HSE gives Al1 Ge2 Pd1 Sr1 (I-4m2) a mean density of states in a window of roughly ±0.2 eV centred on EF of 0.196 states/eV per atom.
r²SCAN gives Au1 S1 Sc4 Se2 (P2/m) an average Bader volume of Au of 31.8 Å³, an average Bader volume of Sc of 11.2 Å³, an average Bader volume of Se of 29.3 Å³ and an average Bader volume of S of 26.2 Å³.
r2SCAN with HSE06 band edges predicts that a F vacancy (VF) in C1 F1 N2 Y1 (P2_1/m) has a no. of unpaired e⁻ (charge +1) of 0.00, a no. of unpaired e⁻ (charge 0) of 1 and a no. of unpaired e⁻ (charge -1) of 0.00.
HSE06+SOC predicts that Be2SnSiAs4 (I-4) has a thermoelectric power of the undoped crystal at 600 K with density-of-states scattering of -100 uV/K and a thermoelectric power of the undoped crystal at 900 K with density-of-states scattering of -107 uV/K.
r2SCAN with HSE06 band edges gives Li on the Zn site (LiZn) in P2 S6 Zn1 (C2/c) (growth conditions most conducive to defect formation) (remark: further charges may be stable) a formation energy with the Fermi level at midgap of -0.04 eV.
r2SCAN+rVV10 shifted to the HSE06 gap predicts that C4H5BK2O7 (P2_12_12_1) has a static index of refraction (electronic only) of 1.59, an ε∞ of 2.52, a real refractive index (589 nm) of 1.61, a long-wavelength birefringence of 0.130, a Δn at 589 nm of 0.148 and a constringence of 40.
r²SCAN gives Cu1 Ge2 La1 (Cmcm) a La 5d contribution to N(EF) in states per eV per La atom of 0.33, a La 4f contribution to N(EF) in states per eV per La atom of 0.082, a Cu 3d contribution to N(EF) in states per eV per Cu atom of 0.090, a Ge 4s contribution to N(EF) in states per eV per Ge atom of 0.043 and a Ge 4p contribution to N(EF) in states per eV per Ge atom of 0.22.
Boltzmann equation in the hybrid HSE06 predicts that zincblende magnesium sulfide (temperature: 300) has an average lattice thermal conductivity at 300 K from the Boltzmann transport equation (HSE06) of 42.27 W m⁻¹ K⁻¹, a lattice contribution to the thermal conductivity at 300 K, minimized over direction (Boltzmann equation, HSE06 hybrid functional) of 42.27 W m⁻¹ K⁻¹, an anisotropy factor κ_lat(max)/κ_lat(min) at T = 300 K from the BTE with the HSE06 hybrid functional of 1.00, a mean relative phonon linewidth at 300 K (BTE, HSE06) of 0.64 % and a relative weight of the Wigner coherence term in κ_lat at 300 K (BTE with the HSE06 hybrid functional) of 0.45 %.
HSE predicts that Ga1 V5 (Cmmm) has a computed bandgap of 0.00 eV.
r²SCAN predicts that YCo2GeB (I4mm) has an average Bader volume of Y of 14.0 Å³, an average Bader volume of Co of 12.4 Å³, an average Bader volume of Ge of 17.8 Å³ and an average Bader volume of B of 10.8 Å³.
r²SCAN predicts that HfFe6Al6 (Immm) has a rigidity modulus of 98.1 GPa, an elastic modulus of 236 GPa, a lateral contraction ratio ν of 0.20, a mass density of 6.35 g/cm³, a B of 133 GPa and an elastic anisotropy (universal index) of 0.71.
r²SCAN gives Cu4 La3 Si4 (Immm) an interband contribution to ε2 at 3 eV of 17 and an interband contribution to ε2 at 5 eV of 9.3.